- 1L TiS₃ supported on Ni(110): r2SCAN+rVV10 (remark: the sheet didn't stay whole) unrelaxed work of separation 2.80 J/m², spacing 1.78 Å, work function of the contact 4.33 eV, change of vacuum level on adding the sheet 0.707 eV